Computed values

At the DFT-HSE06 level, Cu4Hg2SiGeS4Se4 (P1, No. 1) shows a longest Ge bond length in the first coordination shell of 2.371 Å.